Simulation summary

compound  symmetry  case  functional  remark  DFT-r2SCAN reaction barrier for H2S dissociation starting from the free molecule and clean surface [eV]
ScMg5Pd6  P2/m, monoclinic  (20-1)-oriented surface  the study of a molecule's splitting in DFT (r2SCAN, on a path from the gas that only a learned potential relaxed)  on (20−1)  0.00